According to revTPSS, Mg<sub>3</sub>B<sub>4</sub> (R-3m) has a unit-cell volume (hexagonal axes) of 236.2 Å³ and a number of formula units Z of 3.

According to HSE06, BaPdF<sub>4</sub> (I4/mcm) has a unit cell volume (24 atoms) of 420.2 Å³.

At the r2SCAN level, Cs<sub>3</sub>OCl (Pm-3m) shows a volume of the unit cell of 188.4 Å³ and a number of formula units Z of 1.

At the PBE level, SrPbZrTiO6 (I-4) shows a volume of the conventional unit cell (Z = 2) of 266.0 Å³ and a volume per atom of 13.30 Å³.

At the SevenNet-l3i5 (machine-learned potential) level, MgSiO<sub>3</sub> (C2/m) shows a conventional cell volume (Z = 4) of 188.4 Å³.

At the PET-OMat-S (machine-learned potential) level, B1 HgTe shows a unit cell volume (8 atoms) of 232.5 Å³ and a volume per atom of 29.07 Å³.

According to r2SCAN+rVV10, BaAuTl<sub>3</sub> (I4mm) has a cell volume of 294.9 Å³, a number of formula units Z of 2 and a volume per atom of 29.49 Å³.

At the r2SCAN+rVV10 level, Y<sub>2</sub>Zn<sub>2</sub>Al (P4/mbm) shows a unit cell volume of 214.1 Å³ and a number of formula units Z of 2.

At the r2SCAN level, weberite-type Gd<sub>3</sub>NbO<sub>7</sub> (Cmcm) shows a unit cell volume of 600.6 Å³ and a number of atoms in the cell of 44.

According to PET-OMat-S (machine-learned potential), In<sub>4</sub>Te<sub>3</sub> (R-3m) has a cell volume (hexagonal axes) of 666.8 Å³ and a number of formula units Z of 3.

At the r2SCAN level, TiTa<sub>2</sub>NiSi<sub>4</sub> (Pm) shows a conventional cell volume of 116.4 Å³ and a number of atoms in the cell of 8.

According to MACE-MPA-0 (machine-learned potential), Ti<sub>2</sub>V<sub>2</sub>N<sub>3</sub> (C2/m) has a conventional cell volume (Z = 2) of 141.8 Å³.

At the PET-OMat-S (machine-learned potential) level, AuAg3 (P63/mmc) shows a unit-cell volume (Z = 2) of 142.9 Å³.

According to MACE-MPA-0 (machine-learned potential), Lu<sub>2</sub>TaNbO<sub>8</sub> (P2) has a volume of the conventional unit cell of 145.1 Å³, a number of formula units Z of 1 and a volume per atom of 12.09 Å³.

According to PBEsol, Al<sub>6</sub>As<sub>3</sub>Sb<sub>2</sub>Bi (C2/m) has a unit-cell volume (24 atoms) of 502.5 Å³.

At the LDA level, hexagonal Ge2Bi2Te5 (P-3m1) shows a unit cell volume of 267.9 Å³ and a number of formula units Z of 1.

At the r2SCAN level, LaB<sub>2</sub>C<sub>6</sub> (P6/mmm) shows a cell volume V of 109.0 Å³ and a number of formula units Z of 1.

According to LDA, chalcopyrite MgSiP<sub>2</sub> has a unit cell volume (Z = 4) of 324.2 Å³.

At the PET-MAD-S 1.6+D3(BJ) (machine-learned potential) level, Cu2CdGeS2Te2 (Fmm2) shows a cell volume V (Z = 4) of 751.8 Å³.

According to HSE06, TiNbMo<sub>3</sub> (R3m) has a conventional cell volume (hexagonal axes, Z = 3) of 238.2 Å³ and a volume per atom of 15.88 Å³.

According to PBEsol, MoFeIr2 (P4/mmm) has a unit cell volume (Z = 1) of 53.25 Å³.

At the PBEsol level, InGa5Sb3Bi3 (Pmm2) shows a cell volume (12 atoms) of 373.2 Å³.

According to r2SCAN, CaMgIr4B4 (F222) has a volume of the conventional unit cell (Z = 4) of 570.0 Å³.

According to PBE0, CsNaMg<sub>2</sub>As<sub>2</sub> (P4mm) has a unit cell volume (6 atoms) of 175.2 Å³.

At the SOGGA level, SrAuGe<sub>3</sub> (I4mm) shows a volume of the conventional unit cell of 209.3 Å³ and a number of atoms in the cell of 10.

According to PET-OMat-S (machine-learned potential), Ba<sub>2</sub>SrSiCl<sub>2</sub> (Immm) has a cell volume of 427.9 Å³ and a number of atoms in the cell of 12.

At the PBE level, PtPdSi (F-43m) shows a volume of the unit cell (12 atoms) of 188.4 Å³ and a volume per atom of 15.70 Å³.

At the r2SCAN+rVV10 level, FrCdCl<sub>3</sub> (Pm-3m) shows a conventional cell volume of 144.1 Å³ and a number of formula units Z of 1.

According to MACE-MPA-0 (machine-learned potential), PbSnO<sub>3</sub> (I4/mcm) has a unit cell volume (Z = 4) of 279.1 Å³.

According to r2SCAN, AsTe3 (P4/mmm) has a unit cell volume of 116.8 Å³ and a number of atoms in the cell of 4.

According to r2SCAN+U, CuMg<sub>28</sub>MnO<sub>32</sub> (P4/mmm) has a unit cell volume of 590.2 Å³, a number of atoms in the cell of 62 and a volume per atom of 9.520 Å³.

At the MACE-MPA-0 (machine-learned potential) level, Cd<sub>2</sub>Sn<sub>4</sub>S<sub>3</sub>Se<sub>3</sub> (P2/m) shows a unit-cell volume (12 atoms) of 301.4 Å³.